Computed values

C₅H₉Al₃FN₂O₁₂P₃ (space group P-1) by r2SCAN+rVV10 → number of electrons in occupied 2p states per F atom 5.7, band center ε_2p − E_VBM of occupied F states -3.50 eV